DFT results

formula & symmetry & functional & remark & result \\
\hline
Sc2IrCd & Fm-3m & DFT-r2SCAN & - & net magnetic moment 0.00 μB/formula unit \\
CsKReF6 & P-31c & DFT-r2SCAN & - & total magnetic moment per formula unit 3.00 Bohr magnetons \\
La2CuAlO6 & R-3 & r2SCAN+U & - & total magnetic moment per formula unit 0.00 μB \\
TlAuI2 & R-3m & DFT-HSE06 & - & magnetic moment 0.00 μB per formula unit \\
Sr2PdPuO6 & R-3 & r2SCAN+U & - & magnetic moment 4.0 μB per formula unit \\
alpha-ZnP2O6 & C2/c & DFT-r2SCAN & - & magnetic moment 0.00 μB/formula unit \\
InNb3O9 & P2_1/c & DFT-r2SCAN & - & total spin moment 0.00 μB per formula unit \\
Co3Cu5C & P-3m1 & DFT-r2SCAN & - & total magnetic moment 0.00 μB per formula unit \\
IrAsSe & P2_1 & r2SCAN+rVV10 & - & total spin moment 0.00 μB/formula unit \\
MnFe2Co & F-43m & DFT-r2SCAN & - & total spin moment per formula unit 10.51 μB \\
NiZrTa2O8 & P2 & PBE+U & other calculations of this phase find no net moment & magnetic moment per formula unit 2.00 μB \\
ZrWCoB6 & Pmma & DFT-r2SCAN & - & total magnetic moment 0.30 μB per formula unit \\